Calculated properties

## Pb₆Cd₄Se₄TeS₅ (Pm), -4.5% uniaxial strain along [100]
hybrid DFT (HSE06) results
longest Cd–X distance (X = first-shell neighbor): 3.331 Å

## PbCd₃S₄ (Cm), +2% biaxial strain in the (100) plane
hybrid DFT (HSE06) results
longest Cd–X distance (X = first-shell neighbor): 2.670 Å
ε⊥ (normal to the (100) plane): -0.715 %